Calculated properties

We ran HSEsol on B2 RhAl [Pm-3m] and found that its unit cell volume (2 atoms) is 25.70 Å³.

When PtSeTe [P3m1] is calculated with PET-OMat-S (machine-learned potential), the unit cell volume (Z = 1) is 70.69 Å³ and the volume per atom is 23.56 Å³.

When cobalt aluminum oxide (CoAl₃O₆) [R3] is calculated with r2SCAN+U, the unit cell volume (hexagonal axes, Z = 3) is 255.6 Å³ and the volume per atom is 8.520 Å³.

When cesium rubidium telluride (CsRbTe₂) [Pmc2₁] is calculated with optB88-vdW, the unit cell volume is 336.5 Å³ and the number of atoms in the cell is 8.